Computed values

According to MACE-MPA-0 (machine-learned potential), orthorhombic SiSn (Imm2, orthorhombic) has a conventional cell volume of 231.3 Å³ and a number of formula units Z of 4.

According to GGA-PBEsol, monoclinic Cr3VZr4Ge4 (C2/m, monoclinic) (remark: doubtful) has a unit cell volume of 385.5 Å³ and a number of atoms in the cell of 24.

According to GFN1-xTB (tight binding), In3Al2P5 (R3m) has a unit cell volume (hexagonal axes) of 728.5 Å³ and a number of atoms in the cell of 30.

According to r²SCAN, CsMo3O8 (P-3m1) has a unit cell volume (12 atoms) of 234.7 Å³.

According to MACE-MPA-0 (machine-learned potential), orthorhombic RhIrSr (Imma, orthorhombic) has a cell volume of 233.6 Å³ and a number of formula units Z of 4.

At the r²SCAN level, orthorhombic Al2YLaO6 (Pmn21, orthorhombic) shows a unit cell volume (20 atoms) of 211.8 Å³ and a volume per atom of 10.59 Å³.

According to SOGGA, MgHfIr2 (Fm-3m) has a volume of the conventional unit cell (Z = 4) of 249.9 Å³.

At the GGA-PBEsol level, monoclinic In3NAsSb (Cm, monoclinic) shows a cell volume V of 598.5 Å³, a number of atoms in the cell of 24 and a volume per atom of 24.94 Å³.

At the r²SCAN level, rhombohedral BaLiAsP6 (R3, rhombohedral) shows a unit cell volume (hexagonal axes, Z = 3) of 819.7 Å³.

According to GGA-PBE, orthorhombic MnCr2B2 (Pnnm, orthorhombic) has a cell volume of 176.4 Å³ and a number of atoms in the cell of 20.

At the HSE level, orthorhombic Ge3N2O3 (Cmcm, orthorhombic) shows a unit cell volume of 339.0 Å³, a number of atoms in the cell of 32 and a volume per atom of 10.60 Å³.

According to PET-OMAD-S (machine-learned potential), WSe3 (Cmcm) has a unit cell volume (Z = 4) of 472.4 Å³.